Computed values

Crystal & Space group & Theory & Remark & Average electron speed at the Fermi level [10⁵ m/s] \\
\hline
CdPtSr2 & R3m & hybrid DFT (HSE06) & doubtful & 5.443 \\
AuTi3 & I4/mmm & DFT (LDA) & doubtful & 1.748 \\